First-principles data

Formula	Space group	Method	Result
ThFeP	P63/mmc	DFT (r2SCAN)	total spin moment per formula unit 0.00 μB
In2Mg13PbAg4Te20	I-4, #82	r2SCANh	total spin moment 0.00 μB/formula unit
InZnAsTe	R3m, #160	r2SCAN+rVV10	total spin moment per formula unit 0.00 μB
Si3B4	C2/m, #12	DFT (r2SCAN)	magnetic moment 0.00 μB per formula unit
L10 FePd	P4/mmm	WC	net magnetic moment 3.31 μB/formula unit
Hf6Os7Ga16	Fm-3m	DFT (r2SCAN)	total magnetic moment 0.00 μB/formula unit
InAu6Cu5	P2/m, #10	DFT (r2SCAN)	net moment per formula unit 0.00 μB
NbMnO4	I41md, #109	PBE+U	magnetic moment per formula unit 4.00 μB